compound  symmetry  method  result
Ba3Sb4O  P2_1/c  r²SCAN+rVV10  occupation n_2p per O atom 5.2; oxygen 2p band centre (filled states only, valence band top at zero) -2.73 eV
GdVF6  Fm-3m  r²SCAN+U  EFG tensor eigenvalue V_zz for Gd 0.33 ×10²¹ V/m²; EFG asymmetry (Gd) 0.00; abs(C_Q) for Gd 10.2 MHz; highest NQR transition frequency for Gd 5.11 MHz; EFG tensor eigenvalue V_zz for V 8.49 ×10²¹ V/m²; EFG asymmetry (V) 0.00
Zr4TiZn  Cmmm  r2SCAN meta-GGA  Zr 4d contribution to N(E_F) in states per eV per Zr atom 0.76; Ti 3d contribution to N(E_F) in states per eV per Ti atom 0.80; Zn 3d contribution to N(E_F) in states per eV per Zn atom 0.012
KCd2RhF8  P2/m  r2SCAN meta-GGA  energy separation between the two highest valence bands 0.01 eV